Computed values

Sn4CdSeTe4 (R3m); HSE12; unit-cell volume (hexagonal axes, 30 atoms) 934.3 Å³
InSr5Se6 (C2/m); r2SCAN+rVV10; unit cell volume 713.5 Å³; number of formula units Z 2; volume per atom 29.73 Å³
body-centered cubic Ti; GGA-PBE; unit cell volume 34.32 Å³; number of atoms in the cell 2
TaCoGe (P4222); GGA-PBEsol; cell volume V 188.5 Å³; number of atoms in the cell 12
In8P7As (R3); GGA-PBEsol; unit cell volume (hexagonal axes) 1120 Å³; number of atoms in the cell 48
LaPd2Ga2 (P4/nmm); GGA-PBEsol; volume of the conventional unit cell 191.7 Å³; number of formula units Z 2; volume per atom 19.17 Å³
Cd3Zn2S2Te3 (Imm2); PET-MAD-S 1.6+D3(BJ) (machine-learned potential); conventional cell volume 555.6 Å³; number of formula units Z 2
CdBa2S3 (Pnma); rev-vdW-DF2; unit cell volume 689.8 Å³; number of formula units Z 4
AuAg2Sn3 (Fmm2); PET-OMAD-S (machine-learned potential); unit cell volume (Z = 4) 508.1 Å³; volume per atom 21.17 Å³
SnTl2K2O6 (C2/m); r2SCAN meta-GGA; cell volume V 360.6 Å³; number of formula units Z 2
Pt2CsS3 (R-3m); GGA-PBEsol; cell volume V (hexagonal axes) 910.2 Å³; number of atoms in the cell 36
NiTb6Br10 (P-1); r2SCAN+rVV10; cell volume (Z = 1) 515.4 Å³
Sr2La2MgIn3 (R3m); r2SCAN meta-GGA; unit cell volume (hexagonal axes) 776.9 Å³; number of atoms in the cell 24
PtRbCsC2 (P3m1); r2SCAN meta-GGA; unit cell volume (5 atoms) 139.4 Å³
Be2OsV (I4/mmm); r2SCAN meta-GGA; conventional cell volume (8 atoms) 87.36 Å³; volume per atom 10.92 Å³
FeC4O4 (Ibam); r2SCAN+rVV10; volume of the conventional unit cell (Z = 4) 488.3 Å³
NbScO4 (P2_1); GGA-PBEsol; cell volume V (Z = 2) 129.1 Å³
Co2RhRu (P3m1); PET-OMat-S (machine-learned potential); unit cell volume 50.37 Å³; number of atoms in the cell 4
Rb4O (Cmmm); optB86b-vdW; unit-cell volume (10 atoms) 509.7 Å³; volume per atom 50.97 Å³
ZnMgO2 (P-4m2); PET-OMAD-S (machine-learned potential); cell volume 47.46 Å³; number of formula units Z 1; volume per atom 11.86 Å³
Bi2RhBa5 (Pbam); r2SCAN+rVV10; unit cell volume 633.4 Å³; number of atoms in the cell 16
AsS2 (P21); rVV10; conventional cell volume (Z = 8) 554.9 Å³
NiPtGeSi (Pmn2_1); GGA-PBEsol; cell volume V (Z = 2) 112.7 Å³; volume per atom 14.09 Å³
Zn2Ag2Sr3P4 (P-3m1); r2SCAN meta-GGA; volume of the unit cell 245.2 Å³; number of atoms in the cell 11